{"compound": "Pt-Cu-Zn compound PtCuZn3", "space_group": "#15", "system": "(001) face, t_film = 8.7 Å", "method": "r2SCAN", "average distance from each atom to its closest neighbor [Å]": 2.589, "slab thickness d between the centres of the outermost atoms [Å]": 6.929, "minimum atomic pair distance r_min [Å]": 2.539}